DFT results

Crystal & Space group & Case & Theory & Remark & Result \\
\hline
Mn6BP & C2, No. 5 & - & r2SCAN & - & formation energy -0.3 eV per atom \\
WC-type molybdenum mononitride & P-6m2, No. 187 & shear strain of +1.5% between the [1-100] and [11-20] directions & r2SCAN & - & lowest optical phonon at the zone centre (negative if imaginary) 497.2 cm⁻¹ \\
IrCuGa & P-6m2, No. 187 & - & r2SCAN & - & reflectance (450 nm) 44 %; reflectance (550 nm) 51 %; reflectance (633 nm) 55 %; reflectance (650 nm) 56 % \\
BaPtBi & Imma, No. 74 & - & r2SCAN+rVV10 & - & mean Bader basin volume (Ba) 27.8 Å³; mean Bader basin volume (Pt) 27.3 Å³; mean Bader basin volume (Bi) 38.4 Å³ \\
Cs3Sr2NpSe6 & C2/m, No. 12 & - & r2SCAN+rVV10 & - & hole mass (along a) 2.0 m_e \\
BiMgO3 & Pnma, No. 62 & conduction-band electrons & r2SCAN + spin-orbit coupling & The undoped crystal's own electrons and holes change the coefficient by 10 μV/K or more up to 10²¹ per cm³ at 300 K, up to 10²¹ at 600 K and up to 10²¹ at 900 K, and the second set's often at heavier doping and lower temperature too. Those values, of which some even have their sign reversed, hang on the overlap, and on giving electrons and holes the same relaxation time. r2SCAN can close a real gap. HSE06 gives these bands no gap & Seebeck coefficient at 600 K (doping 1e+18 per cm³) 0 μV/K; Seebeck coefficient at 600 K (doping 1e+19 per cm³) -1 μV/K; Seebeck coefficient at 600 K (doping 1e+20 per cm³) -3 μV/K; Seebeck coefficient at 600 K (doping 1e+21 per cm³) -21 μV/K \\
Y2ZrCu6 & P6/mmm, No. 191 & - & r2SCAN & - & elastic constant (C11) 156 GPa; elastic constant (C12) 111 GPa; elastic constant (C13) 74.1 GPa; elastic constant (C33) 98.6 GPa; elastic constant (C44) 20.3 GPa \\
Sr2Bi2O2Se3 & C2/m, No. 12 & at T = 600 K & r2SCAN & - & median free path (heat carriers) 4.0 nm; median speed (heat carriers) 1.6 km/s; median lifetime (heat carriers) 2.6 ps \\